DFT results

| Crystal | Symmetry | System | Method | Remark | Result |
|---|---|---|---|---|---|
| Ta2ZrBa3O9 | P4/mmm, no. 123 | point defect Zr_i⁰, calculated in a cell of 30 atoms | DFT (PBEsol) | - | density of states within about 0.4 eV of the Fermi energy 0.258 states/eV per atom |
| Cu2Co8NbTa | P-4m2, no. 115 | superlattice, 1/1 stacking | DFT (r2SCAN) | - | density of states within about 0.4 eV of the Fermi energy 0.954 states/eV per atom; spin polarisation in the vicinity of the Fermi level -50.91 %; maximum local spin moment 1.608 μB |
| Co2NiCu5 | I4/mmm, no. 139 | - | DFT (PBEsol) | - | density of states within about 0.4 eV of the Fermi energy 1.193 states/eV per atom; spin polarisation in the vicinity of the Fermi level -70.68 %; Hill shear modulus 63.66 GPa; modulus of elasticity (Hill average) 171.5 GPa; highest Gamma-point phonon wavenumber of the calculated cell 288.1 cm⁻¹; maximum local spin moment 1.443 μB |
| Bi2SnIn2Ca | Pmc21, no. 26 | - | DFT-LDA | - | density of states within about 0.4 eV of the Fermi energy 0.443 states/eV per atom |
| ScYB4 | P6/mmm, no. 191 | point defect Hf_Y, substitution level 1/9 | rev-vdW-DF2 | - | density of states within about 0.4 eV of the Fermi energy 0.307 states/eV per atom |
| SrNiSn2 | P21/m | - | DFT (PBEsol) | - | density of states within about 0.4 eV of the Fermi energy 0.508 states/eV per atom |
| W5Ta | C2/m, no. 12 | - | DFT (r2SCAN) | - | density of states within about 0.4 eV of the Fermi energy 0.380 states/eV per atom |
| Ru2PuSi2 | Fmmm, no. 69 | (001) in-plane biaxial strain of +2.4% | DFT (r2SCAN) | not the ground state; doubtful: the cell isn't fully relaxed | density of states within about 0.4 eV of the Fermi energy 0.734 states/eV per atom; spin polarisation in the vicinity of the Fermi level 8.68 %; maximum local spin moment 5.004 μB; energy difference ΔE with respect to the unstrained lattice 29.13 meV atom⁻¹; average in-plane stress (σ_xx + σ_yy)/2 (tensile > 0) 7.780 GPa |